Q: What does r2SCAN+rVV10 give for CaSrAs2 (space group P-62m, hexagonal)?
A: The magnitude of the Ca quadrupole coupling constant is 0.928 MHz and the highest pure quadrupole resonance frequency of calcium is 0.199 MHz.

Task: estimate the r2SCAN+rVV10 result for anti-K2NiF4-type K4OBr2.
Answer: magnitude of the Br quadrupole coupling constant 15.4 MHz and highest pure quadrupole resonance frequency of bromine 7.72 MHz

Q: What does r²SCAN give for ZrMg14Ca (space group P4/mmm, tetragonal)?
A: The magnitude of the Zr quadrupole coupling constant is 3.03 MHz and the highest pure quadrupole resonance frequency of zirconium is 0.909 MHz.

Task: estimate the r²SCAN result for CoSc2As (space group P21/m, monoclinic).
Answer: magnitude of the As quadrupole coupling constant 31.8 MHz and highest pure quadrupole resonance frequency of arsenic 16.7 MHz